[GGA-PBEsol] Ag₃In (I4/mmm): basal-plane resistivity scaling figure of merit (ρ_0λ) = 8.808 10⁻¹⁶ Ω m², ρ_0λ along c = 8.868 10⁻¹⁶ Ω m²
[GGA-PBEsol] BaYNi₂Si₂ (P4mm): basal-plane resistivity scaling figure of merit (ρ_0λ) = 14.69 10⁻¹⁶ Ω m², ρ_0λ along c = 101.2 10⁻¹⁶ Ω m², Poisson's ratio (Voigt–Reuss–Hill average) = 0.232, longitudinal sound velocity v_l (polycrystalline) = 3.934 km/s, transverse acoustic velocity v_T in polycrystalline form = 2.325 km/s, Debye temperature from elastic constants = 281.6 K
[GGA-PBEsol] K (Im-3m), (001) plane strained biaxially by +2%: basal-plane resistivity scaling figure of merit (ρ_0λ) = 21.89 10⁻¹⁶ Ω m², ρ_0λ along c = 21.93 10⁻¹⁶ Ω m², elastic strain energy = 0.639 meV/atom, average in-plane stress (tensile positive) = 0.065 GPa
[GGA-PBEsol] Ta₂MoZn (P4/mmm): basal-plane resistivity scaling figure of merit (ρ_0λ) = 19.08 10⁻¹⁶ Ω m², ρ_0λ along c = 16.82 10⁻¹⁶ Ω m², Poisson's ratio (Voigt–Reuss–Hill average) = 0.304, longitudinal sound velocity v_l (polycrystalline) = 4.902 km/s, transverse acoustic velocity v_T in polycrystalline form = 2.602 km/s, Debye temperature from elastic constants = 343.4 K